Crystal & Space group & Method & Result \\
\hline
Ta$_{2}$Li$_{4}$O$_{7}$ & I4/mmm & r2SCAN & conventional cell volume 286.0 Å³; number of formula units Z 2 \\
Ta$_{2}$RaN$_{4}$ & Amm2 & r2SCAN & conventional cell volume (14 atoms) 254.9 Å³ \\
PdHgCl$_{6}$ & R$\bar{3}$c & r2SCAN+rVV10 & conventional cell volume (hexagonal axes, 48 atoms) 1108 Å³ \\
Na$_{2}$Al$_{2}$O$_{7}$B$_{2}$ & P$\bar{3}$1c & r2SCAN & conventional cell volume (Z = 2) 306.5 Å³ \\